* Ca3 In1 P3 (space group #62): DFT-r2SCAN wavenumber of the most intense infrared band 241 1/cm, integrated molar absorption coefficient of the strongest IR band 1051 km/mol, sum of IR intensities 4097 km/mol, highest polar LO phonon frequency 338 1/cm
* Pt1 S2 (space group #186): r2SCAN+rVV10 and r2SCAN wavenumber of the most intense infrared band 315 1/cm, integrated molar absorption coefficient of the strongest IR band 305 km/mol, sum of IR intensities 336 km/mol, highest polar LO phonon frequency 346 1/cm
* Ba1 Ca2 Se4 Sr1 (space group #10): r2SCAN+rVV10 and r2SCAN wavenumber of the most intense infrared band 137 1/cm, integrated molar absorption coefficient of the strongest IR band 413 km/mol, sum of IR intensities 1980 km/mol, highest polar LO phonon frequency 249 1/cm
* Ba1 N8 O1 Si6 (space group #44): DFT-r2SCAN wavenumber of the most intense infrared band 853 1/cm, integrated molar absorption coefficient of the strongest IR band 3960 km/mol, sum of IR intensities 19411 km/mol, highest polar LO phonon frequency 1238 1/cm
* YTiTaO6 (space group P21/c): DFT-r2SCAN wavenumber of the most intense infrared band 529 1/cm, integrated molar absorption coefficient of the strongest IR band 1107 km/mol, sum of IR intensities 11634 km/mol, highest polar LO phonon frequency 860 1/cm
* monoclinic RbTaO₃ (space group #12): DFT-r2SCAN wavenumber of the most intense infrared band 251 1/cm, integrated molar absorption coefficient of the strongest IR band 723 km/mol, sum of IR intensities 5316 km/mol, highest polar LO phonon frequency 881 1/cm
* Mg1 Se4 Zn3 (space group #215): DFT-r2SCAN wavenumber of the most intense infrared band 198 1/cm, integrated molar absorption coefficient of the strongest IR band 582 km/mol, sum of IR intensities 1623 km/mol, highest polar LO phonon frequency 319 1/cm
* N2 O3 Ti3 (space group #8): DFT-r2SCAN wavenumber of the most intense infrared band 418 1/cm, integrated molar absorption coefficient of the strongest IR band 6263 km/mol, sum of IR intensities 19605 km/mol, highest polar LO phonon frequency 896 1/cm